MoVFeAl (P4mm) was studied in SevenNet-0 (machine-learned potential), where its volume of the conventional unit cell (Z = 1) equals 55.12 Å³.
Within revTPSS, TiSi3O8 (P2/m, monoclinic) is found to have a unit cell volume (12 atoms) of 102.8 Å³.
HgBaGeSe4 (Ama2, orthorhombic) was studied in r2SCAN+rVV10, where its unit cell volume equals 836.9 Å³ and its number of formula units Z equals 4.
Within DFT-r2SCAN, ordered Cd0.25Zn0.75S (P3m1, trigonal) is found to have a unit cell volume of 167.4 Å³, a number of atoms in the cell of 8 and a volume per atom of 20.92 Å³.
In3GaN2As2 (Amm2) was studied in DFT-HSE06, where its unit cell volume equals 319.9 Å³ and its number of formula units Z equals 2.
Within DFT-HSE06, Ga4SrAs4 (P-3m1, trigonal) is found to have a volume of the conventional unit cell of 215.4 Å³ and a number of formula units Z of 1.
Sn4S7Se (P3m1, trigonal) was studied in PET-OMAD-S+D3(BJ) (machine-learned potential), where its cell volume equals 255.9 Å³ and its number of formula units Z equals 1.
Within r2SCAN+rVV10, Co2Mn3Si3 (P63/mcm, hexagonal) is found to have a unit-cell volume (Z = 2) of 188.5 Å³.
Eu3Rh2Si2 (Pbcm) was studied in PBE+U, where its cell volume V equals 646.0 Å³ and its number of formula units Z equals 4.
Within EAM (force field), Cu3Co (P63/mmc, hexagonal) is found to have a volume of the unit cell (Z = 2) of 94.03 Å³.
Within MACE-MPA-0 (machine-learned potential), Ga2ZnHf (P4/mmm, tetragonal) is found to have a unit cell volume of 66.21 Å³, a number of atoms in the cell of 4 and a volume per atom of 16.55 Å³.
Within SevenNet-0 (machine-learned potential), potassium hexafluoroiridate(V) (KIrF6) (R-3m, rhombohedral) is found to have a unit-cell volume (hexagonal axes) of 386.8 Å³, a number of atoms in the cell of 24 and a volume per atom of 16.11 Å³.
Within PET-OMat-S (machine-learned potential), Sn2Ti3Zr3Ge (P-62m, hexagonal) is found to have a cell volume (Z = 1) of 181.4 Å³.
Within r2SCAN+rVV10, Ni8W (I4/mmm, tetragonal) is found to have a volume of the unit cell (Z = 2) of 195.1 Å³ and a volume per atom of 10.84 Å³.
L21 AlTaNi2 was studied in PBE0, where its cell volume equals 208.8 Å³ and its number of atoms in the cell equals 16.
Within MACE-MPA-0 (machine-learned potential), PZT 50/50 (Pb2ZrTiO6) (P4mm, tetragonal) is found to have a unit cell volume (10 atoms) of 146.8 Å³ and a volume per atom of 14.68 Å³.
Dy2Cs2Se3S (P3m1, trigonal) was studied in r2SCAN+rVV10, where its volume of the conventional unit cell equals 246.6 Å³ and its number of formula units Z equals 1.
Within DFT (LDA), TiTaRu2 (Fm-3m) is found to have a volume of the conventional unit cell of 232.9 Å³, a number of atoms in the cell of 16 and a volume per atom of 14.56 Å³.
Within DFT-r2SCAN, AuFeSi2 (P4/mmm, tetragonal) is found to have a unit cell volume (4 atoms) of 56.68 Å³ and a volume per atom of 14.17 Å³.
Within DFT-r2SCAN, BeTiAs (I4/mmm, tetragonal) is found to have a unit cell volume of 162.1 Å³ and a number of atoms in the cell of 12.
Within rev-vdW-DF2, ordered Sc2S1.5Te1.5 (Cm, monoclinic) is found to have a unit cell volume of 502.7 Å³ and a number of atoms in the cell of 20.
Ni2Pd2TiZr2As4 (Pm, monoclinic) was studied in DFT-PBEsol, where its conventional cell volume (Z = 1) equals 178.5 Å³ and its volume per atom equals 16.23 Å³.
Within DFT-PBEsol, Co10MoNb (R-3, rhombohedral) is found to have a unit cell volume (hexagonal axes) of 400.2 Å³, a number of atoms in the cell of 36 and a volume per atom of 11.12 Å³.
4H-SnS2 (P63mc) was studied in PBE+D3(BJ), where its volume of the unit cell (6 atoms) equals 135.9 Å³ and its volume per atom equals 22.64 Å³.